Calculated properties

DFT-r2SCAN gives SrCa(CO3)2 in P21/m a cell volume V of 250.8 Å³ and a number of atoms in the cell of 20.
DFT-r2SCAN gives Hf3N4 in Pnma a unit cell volume of 332.1 Å³ and a number of formula units Z of 4.
DFT-PBE gives In3GaAl2N6 in Cm a unit cell volume of 321.2 Å³ and a number of atoms in the cell of 24.
DFT-PBE predicts that Ni2In-type Cu2In has a unit cell volume of 93.27 Å³ and a number of formula units Z of 2.
DFT (LDA) predicts that BaNiCu in P-6m2 has a unit-cell volume (Z = 1) of 63.56 Å³.
r2SCAN+rVV10 gives hexagonal Li2O2 in P63/mmc a unit-cell volume (Z = 2) of 62.96 Å³ and a volume per atom of 7.870 Å³.
DFT-PBE gives corundum-type Ti2O3 in R-3c a cell volume (hexagonal axes) of 316.0 Å³ and a number of formula units Z of 6.
r2SCANh gives CuMg30AlTi8N32 in P1 a volume of the unit cell (Z = 1) of 843.1 Å³.
DFT-HSE06 gives RhNiCuIn in F-43m a volume of the unit cell (16 atoms) of 222.9 Å³.
LAK predicts that MgAg5P in P4/mmm has a unit cell volume (Z = 1) of 137.4 Å³.
SevenNet-l3i5 (machine-learned potential) gives CoCu2Al8 in C2/m a conventional cell volume (Z = 2) of 333.8 Å³.
DFT-r2SCAN predicts that Li2MgCdSb2 in P-4m2 has a volume of the conventional unit cell of 147.4 Å³ and a number of formula units Z of 1.